| crystal | symmetry | system | theory | electron work function [eV] |
|---|---|---|---|---|
| Sc6Ga2O | Fm-3m | (100) surface, ending in Sc4O over Sc2Ga2 | r2SCAN | 3.36 |